According to PBEsol, In2AlP2As (space group P-3m1, No. 164) has a bulk resistivity at room temperature of 39 μΩ cm.
At the PBEsol + spin-orbit coupling level, Zr5ZnSb3 (space group P63/mcm, No. 193) shows a bulk resistivity at room temperature of 51 μΩ cm.
According to r2SCAN, TiW3 (space group Immm, No. 71) has a bulk resistivity at room temperature of 12 μΩ cm.
According to r2SCAN, Mo3IrRuAl3 (space group P3m1) has a bulk resistivity at room temperature of 51 μΩ cm.